formula & symmetry & functional & result \\
\hline
rhombohedral Sb2Te3 & - & r2SCAN+D3(BJ) & unit cell volume (hexagonal axes, Z = 3) 490.6 Å³ \\
Li2PoBr6 & P-31m, trigonal & r2SCAN+rVV10 & cell volume 252.4 Å³; number of formula units Z 1; volume per atom 28.04 Å³ \\